First-principles data

Ba6CeO8 (Fm-3m) was studied in r2SCAN, where its conventional cell volume equals 1301 Å³ and its number of formula units Z equals 4. PrLuSe3 (Cmcm) was studied in r2SCAN+D3, where its volume of the conventional unit cell (20 atoms) equals 519.0 Å³ and its volume per atom equals 25.95 Å³. Within r2SCAN, Ni3Pt2Cu (C2/m) is found to have a volume of the unit cell of 299.5 Å³ and a number of atoms in the cell of 24. ZrSe2 (zirconium diselenide) (P4_2/nmc) was studied in AM05, where its cell volume V equals 139.8 Å³, its number of atoms in the cell equals 6 and its volume per atom equals 23.31 Å³. Within r2SCAN, NaSrZrSbO6 (F-43m) is found to have a volume of the unit cell of 524.8 Å³ and a number of atoms in the cell of 40. Within PBEsol+D3(BJ), SrAgTeBr (P4/nmm) is found to have a unit cell volume of 204.7 Å³ and a number of formula units Z of 2. Ba3Fe2RhO9 (R-3m) was studied in r2SCANh, where its unit cell volume (hexagonal axes, Z = 3) equals 599.0 Å³ and its volume per atom equals 13.31 Å³. Within SevenNet-0 (machine-learned potential), EuIn2Ir4Ge4 (I-42m) is found to have a volume of the conventional unit cell (Z = 2) of 432.4 Å³. Within r2SCAN+U+rVV10, RbNpVCl6 (P-31c) is found to have a volume of the conventional unit cell (Z = 2) of 565.7 Å³ and a volume per atom of 31.43 Å³. HfNbC2 (R3m) was studied in HSE06, where its unit-cell volume (hexagonal axes, 12 atoms) equals 144.2 Å³ and its volume per atom equals 12.02 Å³. CaF2 (Fm-3m) was studied in AM05, where its conventional cell volume (12 atoms) equals 161.5 Å³. Within r2SCAN, SrAgW2O8 (P-1) is found to have a cell volume of 167.9 Å³ and a number of atoms in the cell of 12.